We ran r2SCAN+rVV10 on C13H14O5 (space group P2_1, monoclinic) and found that its energy above hull (E_hull) is 249 meV per atom, its energy of cohesion is 4.89 eV/atom and its mass per unit volume is 1.54 g/cm³.
When Li2MgGeS4 (space group Pmn2_1, orthorhombic) is calculated with r²SCAN, the energy above hull (E_hull) is 0.0 meV per atom, the energy of cohesion is 3.77 eV/atom and the mass per unit volume is 2.39 g/cm³.
When C12H18Cl4N2OZn (space group P-1, triclinic) is calculated with r2SCAN+rVV10, the energy above hull (E_hull) is 114 meV per atom, the energy of cohesion is 4.42 eV/atom and the mass per unit volume is 1.68 g/cm³.
When C20H20N4 (space group P-1) is calculated with r2SCAN+rVV10, the energy above hull (E_hull) is 204 meV per atom, the energy of cohesion is 4.99 eV/atom and the mass per unit volume is 1.32 g/cm³.
When HgNp(SO4)2 (space group P-3m1, trigonal) is calculated with r2SCAN+rVV10, the energy above hull (E_hull) is 60 meV per atom, the energy of cohesion is 4.67 eV/atom, the mass per unit volume is 5.09 g/cm³ and the E_form (SOC) is -1.775 eV/atom.
We ran r2SCAN+U on Sr2La6Cu7FeO20 (space group Pm, monoclinic) and found that its energy above hull (E_hull) is 5 meV per atom and its mass per unit volume is 6.73 g/cm³.
When In2ZrF6 (space group P-3m1, trigonal) is calculated with r²SCAN, the energy above hull (E_hull) is 31 meV per atom, the energy of cohesion is 4.80 eV/atom and the mass per unit volume is 3.78 g/cm³.
When Li2CaCdCl6 (space group R3, rhombohedral) is calculated with r²SCAN, the energy above hull (E_hull) is 19 meV per atom, the energy of cohesion is 3.45 eV/atom and the mass per unit volume is 2.79 g/cm³.